formula & symmetry & method & remark & result \\
\hline
rhombohedral Ga$_{3}$Se$_{2}$ & R$\bar{3}$m, rhombohedral & r2SCAN meta-GGA & - & conventional cell volume (hexagonal axes) 315.8 Å³; number of atoms in the cell 15; volume per atom 21.06 Å³ \\
TiAg2 & P6/mmm & rMS-RPBEl & - & conventional cell volume (Z = 1) 51.00 Å³ \\
orthorhombic V$_{2}$Ti$_{2}$Hf$_{2}$O$_{13}$ & Cmm2, orthorhombic & r2SCAN meta-GGA & - & conventional cell volume 476.1 Å³; number of atoms in the cell 38 \\
As4SO7 & P-1 & r2SCAN+D3(BJ) & - & conventional cell volume (Z = 2) 389.6 Å³; volume per atom 16.24 Å³ \\
WSi & P4/nmm & r2SCAN-L & - & conventional cell volume 56.50 Å³; number of formula units Z 2; volume per atom 14.13 Å³ \\
tetragonal Fe$_{6}$TiTa$_{3}$Sc$_{2}$ & I4mm, tetragonal & DFT (PBEsol) & - & conventional cell volume (Z = 2) 330.9 Å³ \\
Hf2Co2SbAs & I-42d & r2SCAN meta-GGA & - & conventional cell volume 412.1 Å³; number of formula units Z 4 \\
LaNiZn4 & P-6m2 & r2SCAN meta-GGA & - & conventional cell volume (Z = 1) 101.6 Å³; volume per atom 16.94 Å³ \\
RbKO & R-3m & vdW-DF3-opt2 & - & conventional cell volume (hexagonal axes, Z = 6) 459.9 Å³; volume per atom 25.55 Å³ \\
monoclinic Cs$_{2}$Ge$_{2}$SiO$_{7}$ & Cc, monoclinic & r2SCAN+rVV10 & - & conventional cell volume 825.1 Å³; number of atoms in the cell 48 \\
RuRhAgAl & F-43m & DFT (PBE) & - & conventional cell volume (Z = 4) 236.3 Å³; volume per atom 14.77 Å³ \\
tetragonal Cs$_{5}$S$_{2}$I & I4/mcm, tetragonal & r2SCAN+rVV10 & - & conventional cell volume 1384 Å³; number of formula units Z 4 \\
orthorhombic TiRh$_{3}$ & Pmmn, orthorhombic & DFT (PBEsol) & - & conventional cell volume (8 atoms) 111.2 Å³ \\
Li2RaGeSe4 & I-42m & MS0 & - & conventional cell volume (Z = 2) 427.9 Å³; volume per atom 26.74 Å³ \\
orthorhombic TlNO$_{3}$ & Pmmn, orthorhombic & r2SCAN meta-GGA & - & conventional cell volume (10 atoms) 151.9 Å³ \\
tetragonal InAg$_{8}$ & I4/mmm, tetragonal & DFT (PBEsol) & - & conventional cell volume (Z = 2) 307.9 Å³ \\
hexagonal Cu$_{6}$PdGe & P$\bar{6}$m2, hexagonal & r2SCAN meta-GGA & - & conventional cell volume 99.13 Å³; number of atoms in the cell 8 \\
tetragonal Pd$_{8}$NbTi & P4/m, tetragonal & HSE06 hybrid DFT & - & conventional cell volume 150.2 Å³; number of atoms in the cell 10 \\
Ni5Pt7 & Pmmm & r2SCAN meta-GGA & - & conventional cell volume 164.4 Å³; number of formula units Z 1 \\
tetragonal PdGe$_{4}$ & P4/nbm, tetragonal & r2SCAN+rVV10 & - & conventional cell volume (Z = 2) 180.4 Å³; volume per atom 18.04 Å³ \\
rhombohedral Ag$_{4}$Ru & R$\bar{3}$m, rhombohedral & rMS-RPBEl & - & conventional cell volume (hexagonal axes) 245.7 Å³; number of formula units Z 3 \\
SnSi4O9 & C2 & DFT (PBEsol) & - & conventional cell volume (Z = 2) 311.3 Å³ \\
monoclinic ordered GeTe$_{1.5}$S$_{0.5}$ & C2, monoclinic & MACE-MPA-0 (machine-learned potential) & doubtful: it relaxed to a cell whose proportions differ from the given one's by over 8% & conventional cell volume 397.8 Å³; number of atoms in the cell 12 \\
monoclinic TiSiSb$_{2}$O & Cm, monoclinic & DFT (PBE) & - & conventional cell volume 222.9 Å³; number of atoms in the cell 10 \\
rhombohedral AlCuLa$_{2}$O$_{6}$ & R$\bar{3}$, rhombohedral & r2SCAN meta-GGA & - & conventional cell volume (hexagonal axes) 339.0 Å³; number of formula units Z 3 \\
Na6MnBr6Cl2 & Fm-3m & r2SCAN+U+rVV10 & - & conventional cell volume (60 atoms) 1534 Å³ \\
AsSbSe2Te & R3m & PET-MAD-S 1.6+D3(BJ) (machine-learned potential) & - & conventional cell volume (hexagonal axes) 397.5 Å³; number of formula units Z 3 \\
tetragonal Mn$_{2}$Sr$_{2}$OTe$_{2}$F$_{2}$ & I4/mmm, tetragonal & vdW-DF2 & - & conventional cell volume (Z = 2) 389.3 Å³ \\
trigonal Al$_{2}$In$_{2}$AsSb$_{3}$ & P3m1, trigonal & MACE-MPA-0 (machine-learned potential) & - & conventional cell volume 250.5 Å³; number of formula units Z 1 \\
trigonal Zn$_{3}$CdMg$_{2}$S$_{3}$Se$_{3}$ & P31m, trigonal & DFT (PBE) & - & conventional cell volume (12 atoms) 285.6 Å³ \\
MnRu3 & Pmmm & MACE-MPA-0 (machine-learned potential) & - & conventional cell volume 54.39 Å³; number of formula units Z 1; volume per atom 13.60 Å³ \\
orthorhombic Au$_{2}$PtPd$_{3}$Hf$_{2}$ & C222, orthorhombic & PET-OMAD-S (machine-learned potential) & - & conventional cell volume (Z = 2) 259.6 Å³; volume per atom 16.22 Å³ \\